r2SCAN gives Ba2Zn3Ga4Sn in P-4m2 an elastic constant (C11) of 82.4 GPa, an elastic constant (C12) of 30.6 GPa, an elastic constant (C13) of 39.2 GPa, an elastic constant (C33) of 84.4 GPa and an elastic constant (C66) of 31.8 GPa.

r2SCAN gives Ti6PdBi in Pm-3 an elastic constant (C11) of 220 GPa, an elastic constant (C12) of 66.2 GPa and an elastic constant (C44) of 56.5 GPa.

r2SCAN predicts that La2Rh3Ir3B4 in P2/m has an elastic constant (C11) of 403 GPa, an elastic constant (C12) of 186 GPa, an elastic constant (C13) of 113 GPa, an elastic constant (C22) of 249 GPa, an elastic constant (C23) of 191 GPa and an elastic constant (C33) of 421 GPa.

r2SCAN gives ScPd6Sn2 in C2/m an elastic constant (C11) of 192 GPa, an elastic constant (C12) of 128 GPa, an elastic constant (C13) of 116 GPa, an elastic constant (C22) of 183 GPa, an elastic constant (C23) of 130 GPa and an elastic constant (C33) of 213 GPa.